Computed values

## K2IrH2F8 (P21/c), 193Ir Mössbauer spectrum
r2SCAN meta-GGA results
Ir Mössbauer shift δ (w.r.t. Ir metal): -1.68 mm/s

## Sc2SiO5 (I41/amd)
HSE06 hybrid DFT results
theoretical Eg (direct): 4.62 eV
theoretical Eg (with SOC): 4.52 eV

## Sr2PdI (P21/m)
PET-OMat-S (machine-learned potential) results
compression modulus: 25 GPa

## C6H16O4SSn (P-1), free carriers (electrons)
r2SCAN with spin–orbit coupling results
S at carrier concentration 1e+18 cm⁻³ and T = 600 K: -571 uV/K
S at carrier concentration 1e+19 cm⁻³ and T = 600 K: -374 uV/K
S at carrier concentration 1e+20 cm⁻³ and T = 600 K: -186 uV/K
S at carrier concentration 1e+21 cm⁻³ and T = 600 K: -37 uV/K

## Ac2(CN2)NCl (Cmmm)
HSE06 hybrid DFT results
theoretical Eg: 2.62 eV

## Y7V8O24 (Cm)
r2SCAN meta-GGA results
average volume per atom: 11.2 Å³/atom

## Ba2InBi2 (P4/mbm)
r2SCAN+rVV10 results
N_5d(EF) of Ba in states/(eV·Ba atom): 0.41
N_5s(EF) of In in states/(eV·In atom): 0.079
N_5p(EF) of In in states/(eV·In atom): 0.50
N_6s(EF) of Bi in states/(eV·Bi atom): 0.036
N_6p(EF) of Bi in states/(eV·Bi atom): 0.23

## Mg2Ge3O8 (100) (C2/m)
r2SCAN meta-GGA results
surface ionization energy: 5.59 eV

## HfRu2IrB (P4/mmm)
r2SCAN meta-GGA results
lightness in the CIE L*a*b* color space: 73
a* (CIELAB colour): 2
b* value: -5
CIE 1976 a,b chroma: 6

## hcp Cd (P63/mmc)
LAK results
shear modulus of a randomly oriented polycrystal: 15.2 GPa
isotropic modulus of elasticity E: 38.2 GPa
elastic stiffness c12: 31.7 GPa
measured: shear modulus = 24.52 GPa (hcp (A3)), Young's modulus = 55 GPa (close-packed hexagonal), C12 = 39.8 GPa (single crystal, 298 K)

## enargite-type Cu3PS4, at T = 300 K
r2SCAN meta-GGA results
median MFP of heat-carrying phonons: 130 nm
median velocity of the phonons responsible for heat conduction: 2.7 km/s
τ_median of heat-conducting phonons: 37 ps

## La2NiGeO6 (C2/m)
r2SCAN+U results
effective mass of holes normal to the (100) plane: 0.85 m_0
effective hole mass along the crystallographic c axis: 1.8 m_0
hole mass along the b-axis: 1.9 m_0

## LaSF (Pnma)
r2SCAN meta-GGA results
mean atoms-in-molecules (AIM) basin volume for La: 20.6 Å³
mean atoms-in-molecules (AIM) basin volume for S: 33.0 Å³
mean atoms-in-molecules (AIM) basin volume for F: 14.6 Å³

## B2S2O9 (C2), (001) plane strained biaxially by +1.5%
r2SCAN+D3(BJ) results
orientationally averaged effective hole mass (harmonic average): 2.500 m_0
strain energy per atom: 2.083 meV atom⁻¹
mean in-plane stress σ∥ (positive = tensile): 2.604 GPa

## ordered Ba0.75Ca0.25Zn (P4/mmm)
r2SCAN meta-GGA results
reflectivity at 450 nm: 62 %
reflectivity at 550 nm: 59 %
reflectivity at 633 nm: 55 %
reflectivity at 650 nm: 55 %

## SnBr4·5H2O (C2/c)
r2SCAN+rVV10 results
hole eff. mass (13° from a): 4.8 m_0
hole mass along the b-axis: 11 m_0
hole eff. mass (13° from ab-plane normal): 36 m_0

## CoOF (Pmn21)
r2SCAN+U results
mass density: 4.97 g/cm^3
energy relative to the most stable decomposition products: 90 meV atom⁻¹

## Ca5MgTe6 (C2/m), point defect N_Te, Wyckoff position 4i (0.26, 0, 0.74), at the chemical potential limit that most favours the defect
r2SCAN+rVV10 with HSE06 band edges results
charge-state +2 formation energy (EF at the VB maximum): 3.37 eV
charge-state -1 formation energy (EF at the VB maximum): 3.94 eV

## SrGa2Te4 (Cccm)
r2SCAN meta-GGA results
E_form: -0.89 eV per atom

## ZnCdSbN3 (Cm)
DFT (PBEsol) results
remark: doubtful: the gap is so narrow that the bands may be crossed or inverted
theoretical min. direct gap: 0.082 eV

## LaAuAl4 (Cmcm)
r2SCAN meta-GGA results
Im ε_inter at ħω = 0.5 eV: 71
Im ε_inter at ħω = 0.75 eV: 58
Im ε_inter at ħω = 1 eV: 46
Im ε_inter at ħω = 1.25 eV: 37
Im ε_inter at ħω = 1.5 eV: 30
Im ε_inter at ħω = 2 eV: 26

## LiZnAsO4 (I-4)
r2SCAN+rVV10 results
E_form: -1.76 eV per atom

## YMgSn (I4/mmm)
r2SCAN meta-GGA results
real part of the relative permittivity at 633 nm: 7.3
imaginary dielectric function ε2(633 nm): 15

## wadsleyite (Mg2SiO4) (Imma)
r2SCAN meta-GGA results
Fröhlich α (electrons): 1.72
electron polaron stabilization energy: 161 meV
electron-polaron mass m_pol: 0.57 m_0
effective LO phonon energy ħω_LO: 91 meV

## FrLi2Cl3 (Pbcn)
r2SCAN+rVV10 results
E_form: -2.18 eV per atom

## PtIn3 (Pnma)
r2SCAN meta-GGA results
plasma energy ħω_p: 4.97 eV
rms band velocity at the Fermi level: 8.36 ×10⁵ m/s
ρ0λ product: 17.7 ×10⁻¹⁶ Ω m²
ħω_p,min: 4.42 eV
plasma frequency along the direction where it is highest: 5.31 eV
electrical resistivity times electron mean free path (ρ·λ) for transport along the best axis: 15.7 ×10⁻¹⁶ Ω m²

## LaTa3O9 (Pnma)
r2SCAN meta-GGA results
vibrational contribution to the free energy at 50 K: 68 meV atom⁻¹
vibrational contribution to the free energy at 100 K: 66 meV atom⁻¹
vibrational contribution to the free energy at 200 K: 56 meV atom⁻¹
vibrational contribution to the free energy at 298 K: 39 meV atom⁻¹
vibrational contribution to the free energy at 600 K: -48 meV atom⁻¹
vibrational contribution to the free energy at 1000 K: -219 meV atom⁻¹

## Mg2Pd4Pt2B (I4/mmm)
r2SCAN meta-GGA results
Im ε_inter at ħω = 3 eV: 10
Im ε_inter at ħω = 5 eV: 5.6

## Rb3YBr6 (R-3)
LAK results
remark: doubtful
orientationally averaged effective hole mass (harmonic average): 5.069 m_0

## Sr2Ir2Ga (C2/c)
r2SCAN meta-GGA results
absorption cross section per unit volume of a small sphere in water from 400 to 700 nm: 15 μm²/μm³
absorption cross section per unit volume of a small sphere in water from 700 to 1350 nm: 6.1 μm²/μm³

## thortveitite-type Y2Si2O7, point defect Ru_Si, with 25% ruthenium
HSE06 hybrid DFT results
lattice parameter a: 6.794 Å
b: 9.068 Å
unit-cell edge length c: 4.878 Å
average distance from the dopant site to its 4 nearest neighbors: 1.880 Å
change in cell volume per atom: 2.905 %

## Lu3SeP2 (Immm)
HSE06 hybrid DFT results
electronic DOS in a window of about ±0.2 eV centered on the Fermi energy: 0.199 states/eV per atom